Simulation summary

Ca5LaPd6 (#65) | r2SCAN | computed bandgap energy: 0.00 eV
KU2Se6 (#71) | MACE-MPA-0 (machine-learned potential) | heat of formation: -1.07 eV per atom
MgH2Se2O8 (#14) | r2SCAN | maximum phonon wavenumber: 3218 cm^-1 | highest LO phonon frequency at Γ: 3218 cm^-1 | centroid of the phonon DOS: 603 cm^-1 | Debye temperature from the mean phonon frequency: 1157 K | width of the largest phonon bandgap: 1807 cm^-1 | vibrational energy at 0 K: 112.1 meV atom⁻¹
LaAu2Ga2Sn (#164) | r2SCAN | Re εr at 633 nm wavelength: -11 | ε2 at 633 nm: 23